DFT results

With r²SCAN, we obtain for CuSnAs2 (space group Pmn21) a formation energy from the elements of 0.00 eV atom⁻¹.

Calculations on Al2SiGeTe6 (space group Cm) with r²SCAN+rVV10 yield a formation energy from the elements of -0.31 eV atom⁻¹.

With r²SCAN, we obtain for Hf3NbZn4 (space group P4/mmm) a formation energy from the elements of -0.16 eV atom⁻¹.

With r²SCAN, we obtain for Mg2RhGa (space group P63/mmc) a formation energy from the elements of -0.49 eV atom⁻¹.

With PBEsol, we obtain for Cs2RbGaF6 (space group R-3) a formation energy from the elements of -2.83 eV atom⁻¹.

Calculations on MgZr2Pd2Zn2 (space group C2/m) with r²SCAN yield a formation energy from the elements of -0.51 eV atom⁻¹.

Calculations on IrSn2 (space group C2/m) with r²SCAN yield a formation energy from the elements of -0.22 eV atom⁻¹.

Calculations on Ca3Pd3Au (space group Cmcm) with r²SCAN yield a formation energy from the elements of -0.71 eV atom⁻¹.

With r²SCAN+U+rVV10, we obtain for Bi2NiF8 (space group C2/m) a formation energy from the elements of -2.44 eV atom⁻¹.

Calculations on Cs3RhF6 (space group C2/m) with PBEsol yield a formation energy from the elements of -2.34 eV atom⁻¹.

In the lab, Ca2FeAlO5 (Ima2) shows a formation enthalpy of -5080 kJ/mol for Ca4Al2Fe2O10, or -2.925 eV/atom (298 K). Calculations on brownmillerite tetracalcium aluminoferrite with r²SCAN+U yield a formation energy from the elements of -2.92 eV atom⁻¹.

Calculations on LaAg3Ga (space group Cm) with PBEsol yield a formation energy from the elements of -0.28 eV atom⁻¹.